{"formula": "tetragonal Ti-Mo-Pt compound Ti5MoPt2", "sg": "#139", "xc": "DFT-r2SCAN", "stiffness coefficient c11 [GPa]": 259, "stiffness coefficient c12 [GPa]": 123, "stiffness coefficient c13 [GPa]": 125, "stiffness coefficient c33 [GPa]": 281, "stiffness coefficient c44 [GPa]": 63.4, "stiffness coefficient c66 [GPa]": 40.8}
{"formula": "tetragonal La-Ni-Pd compound La2NiPd", "sg": "#123", "xc": "DFT-r2SCAN", "average DOS within approximately ±0.2 eV of the Fermi level [states/eV per atom]": 0.849, "direction-averaged Drude plasma frequency [eV]": 5.044, "in-plane Drude plasma frequency [eV]": 5.144, "c-axis Drude plasma frequency [eV]": 4.838, "⟨ρλ⟩ (orientational average) [10⁻¹⁶ Ω m²]": 10.70, "product of resistivity and electron mean free path in the ab plane [10⁻¹⁶ Ω m²]": 10.13}
{"formula": "cubic potassium tin hydride (K2SnH6)", "sg": "#225", "xc": "DFT-PBEsol", "formation energy per atom [eV per atom]": 0.0}
{"formula": "monoclinic scandium plutonium iodide (ScPuI4)", "sg": "#10", "xc": "DFT-HSE06", "calculated E_g [eV]": 0.2}
{"formula": "monoclinic Al3GaSiO8", "sg": "#8", "xc": "DFT-PBEsol", "remark": "doubtful", "directional harmonic mean hole mass ⟨1/m_h*⟩⁻¹ [m₀]": 4.865}
{"formula": "MgBe2H6", "sg": "Ibam", "xc": "r2SCAN shifted to the HSE06 gap", "direct optical absorption onset E_onset at 1 μm⁻¹ [eV]": 6.39, "calculated absorption onset energy minus bandgap [eV]": 0.11, "direct optical absorption onset E_onset at 10 μm⁻¹ [eV]": 7.20, "α_dir(589 nm) [per μm]": 0.00, "ideal solar cell efficiency for a 0.5 μm thick absorber with direct absorption only [%]": 0.0}
{"formula": "tetragonal lanthanum iridium platinum germanide (La2Ir4PtGe3)", "sg": "#115", "xc": "DFT-r2SCAN", "incompressibility [GPa]": 167}
{"formula": "trigonal indium antimonide (In3Sb2)", "sg": "#164", "xc": "DFT (LDA)", "average DOS within approximately ±0.2 eV of the Fermi level [states/eV per atom]": 0.346}
{"formula": "rhombohedral rubidium sodium cadmium phosphide (Rb2Na2CdP2)", "sg": "#166", "xc": "r2SCAN+rVV10", "hole eff. mass (ab plane) [m₀]": 2.9, "c-axis hole effective mass [m₀]": 1.8}
{"formula": "tetragonal niobium silicide (Nb5Si3)", "sg": "#140", "case": "at T = 600 K", "xc": "DFT-r2SCAN", "frequency below which phonons contribute 50% of κ_L [cm-1]": 98, "frequency below which phonons contribute 90% of κ_L [cm-1]": 175}
{"formula": "rhombohedral Y-Ni-Ru compound Y2Ni3Ru", "sg": "#166", "xc": "DFT-r2SCAN", "mean Y Bader volume [Å3]": 14.4, "mean Ni Bader volume [Å3]": 15.1, "mean Ru Bader volume [Å3]": 20.0}
{"formula": "ZnCdHg2SeTe3", "sg": "Pmm2", "xc": "N12", "incompressibility [GPa]": 41}
{"formula": "tetragonal Y-Cu-Zn-Al compound Y2Cu4Zn3Al", "sg": "#115", "xc": "DFT-r2SCAN", "n(Al 3p) per atom summed over filled states": 2.9, "mean energy of the filled aluminum 3p states measured from the Fermi level [eV]": -2.91}
{"formula": "tetragonal SrNi2GeAs", "sg": "#107", "xc": "DFT-r2SCAN", "Drude plasma frequency [eV]": 4.57, "root mean square (RMS) electron velocity on the Fermi surface [×10⁵ m/s]": 4.76, "figure of merit ρ_0λ [×10⁻¹⁶ Ω m²]": 11.9, "smallest intraband plasma frequency [eV]": 4.52, "ħω_p (max) [eV]": 4.59, "product of bulk resistivity and mean free path (ρ_0λ) along the optimal axis [×10⁻¹⁶ Ω m²]": 10.8}
{"formula": "rhombohedral lanthanum nickel selenide (La2Ni2Se)", "sg": "#166", "xc": "DFT-r2SCAN", "volume [Å³/atom]": 23}
{"formula": "tetragonal thorium copper carbide (Th2CuC2)", "sg": "#139", "xc": "DFT-r2SCAN", "ε_1 at 633 nm": 6.2, "imaginary dielectric function ε_2(633 nm)": 12}